Calculated properties

At the r2SCAN+D4 level, C2H6S2 (P21/c) shows a cell volume of 462.0 Å³ and a number of formula units Z of 4. According to HSE06 hybrid DFT, hexagonal Zr$_3$Nb$_3$Sn$_2$Pb (P$\bar{6}$2m) has a cell volume (9 atoms) of 191.1 Å³. According to PET-OMAD-S+D3(BJ) (machine-learned potential), triclinic AgLiCdSiSe$_3$S (P1) has a cell volume of 178.2 Å³ and a number of formula units Z of 1. According to DFT-LDA, trigonal ZrNbCGe (P$\bar{3}$m1) has a cell volume of 119.4 Å³, a number of formula units Z of 2 and a volume per atom of 14.92 Å³.